First-principles data

We ran MACE-MPA-0 (machine-learned potential) on AuZn3 (space group P-6m2) and found that its cell volume V (Z = 1) is 63.43 Å³.
When orthorhombic Re5RuN2 (space group Pmm2) is calculated with r²SCAN, the cell volume V (Z = 1) is 96.64 Å³.
When monoclinic BeAl4S7 (space group C2/m) is calculated with r²SCAN, the cell volume V is 847.7 Å³ and the number of atoms in the cell is 48.
We ran r²SCAN on monoclinic LiLuOF2 (space group P21/m) and found that its cell volume V (Z = 4) is 232.2 Å³.
When orthorhombic Nb2CrMnP2 (space group Pmn21) is calculated with PBEsol, the cell volume V (12 atoms) is 156.3 Å³.
When cubic CaMnCr4Se8 (space group F-43m) is calculated with PET-OMat-S (machine-learned potential), the cell volume V (Z = 4) is 1295 Å³ and the volume per atom is 23.12 Å³.
When orthorhombic TaNbCo4B4 (space group Cmmm) is calculated with PBEsol, the cell volume V (20 atoms) is 188.5 Å³.
When orthorhombic ZrCd2 (space group Fddd) is calculated with HSE06, the cell volume V is 528.2 Å³ and the number of atoms in the cell is 24.
We ran r2SCANh on monoclinic K2AgF6 (space group C2/m) and found that its cell volume V (18 atoms) is 265.9 Å³ and its volume per atom is 14.77 Å³.
We ran r2SCAN+U+rVV10 on manganese aluminate spinel and found that its cell volume V (56 atoms) is 549.9 Å³.
When BaZnSbH (space group P3m1) is calculated with r²SCAN, the cell volume V is 94.12 Å³ and the number of atoms in the cell is 4.
When cubic Nb (niobium) (space group Im-3m) is calculated with r²SCAN, the cell volume V is 36.61 Å³ and the number of atoms in the cell is 2.
When rhombohedral InAlSe2 (space group R-3m) is calculated with optB88-vdW, the cell volume V (hexagonal axes) is 297.1 Å³ and the number of formula units Z is 3.
When ScHf3Ni2Si4 (space group Cm) is calculated with r²SCAN, the cell volume V (20 atoms) is 311.2 Å³ and the volume per atom is 15.56 Å³.
When Au2GeS3 (space group Cc) is calculated with PBEsol, the cell volume V (Z = 4) is 517.9 Å³.
We ran r²SCAN on orthorhombic CsInH2 (space group Cmcm) and found that its cell volume V (Z = 4) is 425.0 Å³.
When orthorhombic RbMoSbO6 (space group Ima2) is calculated with r²SCAN, the cell volume V (Z = 4) is 551.2 Å³.
We ran PBE on orthorhombic WMo (space group Cmmm) and found that its cell volume V is 63.98 Å³ and its number of formula units Z is 2.
When Zn2STe (space group P3m1) is calculated with PET-OMAD-S (machine-learned potential), the cell volume V is 187.8 Å³ and the number of atoms in the cell is 8.
When TaO (space group Fm-3m) is calculated with r²SCAN, the cell volume V (Z = 4) is 89.50 Å³.
We ran r²SCAN on SrCa7Pd2 (space group P4mm) and found that its cell volume V is 375.2 Å³, its number of formula units Z is 1 and its volume per atom is 37.52 Å³.
We ran r2SCAN+rVV10 on hexagonal Dy3ScAlS7 (space group P63) and found that its cell volume V (24 atoms) is 499.0 Å³.
When trigonal WReS3Se (space group P3m1) is calculated with PBE+D3(BJ), the cell volume V is 105.9 Å³, the number of atoms in the cell is 6 and the volume per atom is 17.64 Å³.
We ran r²SCAN on Ti4SiC3 MAX phase and found that its cell volume V (Z = 2) is 184.8 Å³.